r2SCAN+U predicts that MgNi2(BO3)2 (P2/m) has a volume of 9 Å³ per atom.